(110)-oriented Ca3Zn2Ga surface (space group P4/mmm), 10.2 Å thick layer / DFT-PBEsol (remark: doubtful) / electronic density of states near the Fermi level (within about 0.2 eV): 0.595 states/eV per atom
Ba2AsSe3Br (space group Pnma), La on Ba's site, site 4c at 0.16 0.25 0.69, in the growth that favours it most / r2SCAN+rVV10 with HSE06 band edges / midgap formation energy: 0.77 eV
bcc Nb (100)/monoclinic HfZrO4 (001) [ferroelectric hafnia (100)] stack / r2SCAN+rVV10 (remark: this method failed a lab check: work of separation) / W_sep: 2.41 J/m^2
BaScSn (space group P4/nmm) / DFT (r2SCAN) / abs(CQ) for Sc: 5.23 MHz / highest Sc NQR frequency: 1.12 MHz / main component Vzz of the EFG tensor at Sn: 4.55 ×10²¹ V/m² / EFG asymmetry parameter η at the Sn site: 0.00